{"formula": "ilmenite-type ZnTiO3", "sg": "R-3", "xc": "HSE06+D3", "volume of the unit cell (hexagonal axes) [Å³]": 302.1, "number of formula units Z": 6}
{"formula": "Mn3N2", "sg": "I4/mmm", "xc": "PET-OMat-S (machine-learned potential)", "remark": "not the ground state", "volume of the conventional unit cell [Å³]": 96.99, "number of formula units Z": 2}
{"formula": "Ca6Mg2N", "sg": "Fm-3m", "xc": "r2SCAN", "unit cell volume (36 atoms) [Å³]": 1101, "volume per atom [Å³]": 30.58}
{"formula": "GeSi5", "sg": "P3m1", "xc": "PBE", "unit-cell volume (6 atoms) [Å³]": 126.1}
{"formula": "V2Pd", "sg": "P4/nmm", "xc": "r2SCAN+D3(BJ)-ATM+SOC", "volume of the conventional unit cell [Å³]": 82.11, "number of formula units Z": 2}
{"formula": "LiAgAl2Se3Te", "sg": "P1", "xc": "PBEsol", "cell volume V (Z = 1) [Å³]": 198.7}
{"formula": "Ti4N3", "sg": "I4/mmm", "xc": "r2SCAN", "unit cell volume [Å³]": 151.2, "number of atoms in the cell": 14}
{"formula": "V3PdCu3Zn", "sg": "P4mm", "xc": "PET-MAD-S 1.6 (machine-learned potential)", "unit-cell volume (Z = 1) [Å³]": 103.0}
{"formula": "V5Mo4Al", "sg": "P4/mmm", "xc": "r2SCAN", "unit cell volume [Å³]": 143.7, "number of atoms in the cell": 10}
{"formula": "CaLaFeO4", "sg": "I4mm", "xc": "HSE06", "conventional cell volume (14 atoms) [Å³]": 181.4}
{"formula": "CoPdZrSi2", "sg": "C2", "xc": "r2SCAN", "unit-cell volume [Å³]": 435.5, "number of atoms in the cell": 30}
{"formula": "ZnV2O6", "sg": "C2", "xc": "SevenNet-0 (machine-learned potential)", "conventional cell volume [Å³]": 264.0, "number of atoms in the cell": 18, "volume per atom [Å³]": 14.67}